Simulation summary

r²SCAN run on Gd3O4Br (Cmcm) finished: effective mass of electrons = 0.76 m₀
r²SCAN run on Ba3Al(BO3)3 (R-3) finished: effective mass of electrons = 1.30 m₀